DFT results

Within MACE-MPA-0 (machine-learned potential), H5IrSr2 (space group I4mm) is found to have a bulk modulus B0 of 48 GPa.

Within r2SCAN, CrPt12Y3 (space group P4/mmm) is found to have a bulk modulus B0 of 196 GPa.

HfSbTa2 (space group Cmcm) (without spin polarization) was studied in r2SCAN, where its bulk modulus B0 equals 165 GPa.

Co6FeNiPd2 (space group Amm2) was studied in MACE-MPA-0 (machine-learned potential), where its bulk modulus B0 equals 174 GPa.